Computed values

Sc2Fe2Ga (space group Immm); DFT (r2SCAN); net moment 0.00 μB per formula unit
PbGd2NiO5 (space group Immm); hybrid DFT (HSE06) (remark: another spin order may be lower); net moment 16.00 μB per formula unit
Fe2Co4NiPtB4 (space group Amm2); HISS (remark: another spin order may be lower); net moment 12.62 μB per formula unit
Zr2Nb3Al (space group R-3m); DFT-PBEsol; net moment 0.00 μB per formula unit
RbLiSb2O6 (space group P-31m); DFT (r2SCAN); net moment 0.00 μB per formula unit
B2 HgMn; BLYP; net moment 0.00 μB per formula unit
B2 GdAl (space group Pm-3m); r²SCAN+SOC (remark: other calculations of this phase find no net moment); net moment 7.13 μB per formula unit
CaPoF6 (space group P1); DFT (r2SCAN); net moment 0.00 μB per formula unit
Sc5MnAl2C2 (space group I4/mmm); DFT-PBEsol (remark: another spin order may be lower); net moment 2.70 μB per formula unit
Li3As (space group Fm-3m); hybrid DFT (HSE06); net moment 0.00 μB per formula unit
BaOs4Al4 (space group P4/nmm); DFT (r2SCAN); net moment 0.00 μB per formula unit
MnI2 (space group P63mc); r²SCAN+U; net moment 0.00 μB per formula unit
PbO (space group Pmn21); rev-vdW-DF2; net moment 0.00 μB per formula unit
K2ZrSiO5 (space group P63/mmc); DFT (r2SCAN); net moment 0.00 μB per formula unit
MnOSe (space group Pnma); r²SCAN+rVV10; net moment 0.00 μB per formula unit
Ni2Cu49Ge6 (space group C2/m); DFT (r2SCAN); net moment 0.00 μB per formula unit
CoAlTeO6 (space group C2/c); r²SCAN+U; net moment 0.00 μB per formula unit
KLiCuPO4 (space group P1); hybrid DFT (HSE06); net moment 0.00 μB per formula unit
Fr2Pa2S5 (space group Cmce); r²SCAN+rVV10; net moment 2.00 μB per formula unit
BiCuTe2 (space group Pnma); r²SCAN+rVV10; net moment 0.00 μB per formula unit
CaGa2P2 (space group P63/mmc); rev-vdW-DF2; net moment 0.00 μB per formula unit
Hf2VN3 (space group I4/mmm); TPSS (remark: another spin order may be lower); net moment 1.50 μB per formula unit
Cu2SeS (space group R3m); DFT (r2SCAN); net moment 0.00 μB per formula unit
LaY2Ni9 (space group R-3m); DFT (r2SCAN); net moment 1.65 μB per formula unit